Y(CN2)F [P21/m], N on F's site, in equilibrium with the phases into which the crystal would decompose | r²SCAN with HSE06 band edges | E_form (EF at midgap): 3.21 eV